First-principles data

1. Fe3B (I-42m, no. 121), +3% biaxial (001) strain at constant perpendicular cell length: PBEsol+DMFT electronic specific-heat coefficient γ 58.32 mJ/(mol K²)
2. LiGaRh4O8 (F-43m, no. 216): r²SCAN Cv (T = 50 K) 21 J/(mol K), Cv (T = 100 K) 76 J/(mol K), Cv (T = 200 K) 186 J/(mol K), Cv (T = 298 K) 253 J/(mol K), Cv (T = 600 K) 321 J/(mol K), Cv (T = 1000 K) 339 J/(mol K)
3. Cu2Au3 (I4/mmm, no. 139): r²SCAN E_above_hull 0.0 meV/atom, crystal binding energy relative to isolated atoms 3.66 eV/atom, electronic DOS g(EF) 0.28 per eV per atom, γ_band 3.30 mJ/(mol K²), D_calc 15.74 g/cm^3, ΔHf (incl. SOC) -0.059 eV/atom
4. Y5Co2 (C2/c): r²SCAN E_above_hull 34 meV/atom, crystal binding energy relative to isolated atoms 4.33 eV/atom, electronic DOS g(EF) 0.94 per eV per atom, γ_band 15.54 mJ/(mol K²), D_calc 5.25 g/cm^3
5. Nb2C (P-3m1, no. 164): r²SCAN with the coupling to phonons r2SCAN electronic specific heat coefficient γ, including any spin-orbit correction 2.06 mJ/(mol K²) [expt.: NbC0.5 (alloy, orthorhombic): Sommerfeld coefficient = 0.839 mJ/(mol K²)]
6. Fe2MnGa (I4/mmm, no. 139): r²SCAN E_above_hull 88 meV/atom, crystal binding energy relative to isolated atoms 3.90 eV/atom, electronic DOS g(EF) 0.84 per eV per atom, γ_band 7.88 mJ/(mol K²), D_calc 7.69 g/cm^3
7. IrCo3Ag (R3m, no. 160): PBEsol+DMFT electronic specific-heat coefficient γ 63.50 mJ/(mol K²)
8. beta-NiZn (Pm-3m, no. 221): r²SCAN E_above_hull 11 meV/atom, crystal binding energy relative to isolated atoms 3.30 eV/atom, electronic DOS g(EF) 0.39 per eV per atom, γ_band 1.86 mJ/(mol K²), D_calc 8.90 g/cm^3
9. Zr3RhAl3 (Cmcm, no. 63): r²SCAN E_above_hull 69 meV/atom, crystal binding energy relative to isolated atoms 5.40 eV/atom, electronic DOS g(EF) 0.69 per eV per atom, γ_band 11.34 mJ/(mol K²), D_calc 5.85 g/cm^3
10. Zr8O2N3 (C2/m, no. 12): r²SCAN E_above_hull 49 meV/atom, crystal binding energy relative to isolated atoms 6.84 eV/atom, electronic DOS g(EF) 0.47 per eV per atom, γ_band 14.4 mJ/(mol K²), D_calc 6.92 g/cm^3
11. TiCr2AlC2 (P63/mmc), -1% uniaxial strain along [0001]: PBEsol+DMFT electronic specific-heat coefficient γ 17.082 mJ/(mol K²)
12. Sb-doped CuGa2 (Sb on 3/14 Ga sites): r²SCAN (remark: it fails the test of stability) relative formation volume -6.65 %, heat of formation (ΔH_form) 0.0173 eV/atom, E(compound) − E(competing phases) 0.16 eV/atom